layered perovskite Sr2RuO4, (101) surface, terminated by half a layer of O over Sr / r²SCAN / outward relaxation of surface O atoms relative to the slab center -0.09 angstrom